Calculated properties

r2SCAN, quasi-harmonic to first order, at constant pressure gives SrS₃ (P4̄2₁m) a C_p(300 K) from r2SCAN of 94.0 J/(mol K).